{"compound": "GaInO3", "space_group": "R-3", "system": "In_Ga center, in the growth that favours it most", "method": "r2SCAN with HSE06 band edges", "formation energy with Fermi level at valence band top (charge 0) [eV]": 0.37}
{"compound": "Sc8Sb4Se3(20-1) surface", "space_group": "C2/m", "method": "r2SCAN", "surface energy [J/m2]": 0.55}
{"compound": "rhombohedral NaRhO2 (10-14) covered by face-centered cubic platinum (100)", "method": "r2SCAN+rVV10", "shortest distance across [Å]": 2.12, "interface dipole [eV]": 1.97}
{"compound": "CuAs10", "space_group": "P-1", "method": "r2SCAN+rVV10", "volume [Å³/atom]": 24.3}
{"compound": "Au4Pt2Ca", "space_group": "I4/mmm", "method": "r2SCAN", "states at Fermi level with spin-orbit coupling [per eV per atom]": 0.41}
{"compound": "RbNaCoI4", "space_group": "P21/m", "method": "r2SCAN+U+rVV10", "energy above hull [meV/atom]": 21, "density [g/cm³]": 4.13, "formation energy with spin-orbit coupling [eV/atom]": -1.008}
{"compound": "Pm-3m CoAl(110) on Pnma Na2S5(110)", "method": "r2SCAN+rVV10", "shortest distance across [Å]": 2.07, "interface dipole [eV]": 1.28}
{"compound": "sphalerite (zinc sulfide)", "measured": "refractive index 2.25 (zincblende, at 10600 nm), electronic permittivity 5.105 (zincblende, polycrystal, CVD multispectral grade, high-frequency limit)", "method": "r2SCAN shifted to the HSE06 gap", "refractive index at long wavelengths": 2.28, "electronic permittivity": 5.22, "refractive index at 589 nm": 2.37, "Abbe number": 20, "onset of direct absorption at 1 per μm [eV]": 3.40, "computed onset above band gap [eV]": 0.02}
{"compound": "V-phase AlSc2Si2(100) surface", "system": "19.6 Å film", "method": "BLYP", "work function [eV]": 2.83}
{"compound": "Ga2Ni4Y2Sr", "space_group": "C2/m", "method": "r2SCAN", "absorption of a small sphere in water (400 to 700 nm) [μm²/μm³]": 20, "absorption of a small sphere in water (700 to 1350 nm) [μm²/μm³]": 5.9}
{"compound": "orthorhombic inverse perovskite Ca3SiO", "space_group": "Pnma", "method": "r2SCAN + spin-orbit coupling", "remark": "The undoped crystal's own electrons and holes change the coefficient by 10 μV/K or more up to 10¹⁸ per cm³ at 600 K and up to 10¹⁹ at 900 K, and the second set's often at heavier doping and lower temperature too. Those values hang on the gap, and on giving electrons and holes the same relaxation time. r2SCAN usually makes a gap too narrow. HSE06 gives these bands a gap of 0.62 eV", "undoped Seebeck coefficient (300 K) [μV/K]": -35, "undoped Seebeck coefficient (600 K) [μV/K]": 35, "undoped Seebeck coefficient (900 K) [μV/K]": 49}
{"compound": "AlY2Si", "space_group": "Pmc2_1", "method": "r2SCAN", "magnetic moment [μB/atom]": 0.00}
{"compound": "AuCuK2Cl6", "space_group": "I4/mmm", "method": "HSE06", "computed least direct gap [eV]": 0.61, "computed band gap with spin-orbit coupling [eV]": 0.56, "computed least direct gap with spin-orbit coupling [eV]": 0.66}
{"compound": "BaCa2Ag4", "space_group": "Immm", "method": "r2SCAN", "remark": "metallic, and in good metals electrons carry most of the heat", "bulk over shear modulus": 2.34, "longitudinal sound speed [km/s]": 3.29, "transverse sound speed [km/s]": 1.72, "mean sound speed [km/s]": 1.92, "Debye temperature [K]": 188, "minimum lattice thermal conductivity [W/(m K)]": 0.41}
{"compound": "AlBiSbO6", "space_group": "P-31c", "method": "r2SCAN", "absorption of a small sphere in water (400 to 700 nm) [μm²/μm³]": 14, "absorption of a small sphere in water (700 to 1350 nm) [μm²/μm³]": 12}
{"compound": "AlCu2MgSi3AsP8", "space_group": "P-4", "system": "V_Cu^× center, Cu-rich", "method": "r2SCAN", "formation energy [eV]": 1.71}